{"compound": "amorphous Ge24As7Se40Te29", "method": "r2SCAN+rVV10", "remark": "a learned potential made the glass", "mean Born effective charge of arsenic [e]": 1.22, "mean Born effective charge of germanium [e]": 2.35, "mean Born effective charge of selenium [e]": -1.32, "mean Born effective charge of tellurium [e]": -0.37}